With PET-OMat-S (machine-learned potential), we obtain for In5P3As2 in R3m a conventional cell volume (hexagonal axes) of 831.0 Å³ and a number of formula units Z of 3.

With GFN1-xTB (tight binding), we obtain for 1T-WS₂ a conventional cell volume of 48.88 Å³ and a number of atoms in the cell of 3.

With r2SCAN+rVV10, we obtain for CaGeTe₂ in Pmn2₁ a conventional cell volume (8 atoms) of 239.9 Å³.

With DFT (PBEsol), we obtain for Rh₉NbTa₂ in P3̄m1 a conventional cell volume of 170.6 Å³, a number of formula units Z of 1 and a volume per atom of 14.22 Å³.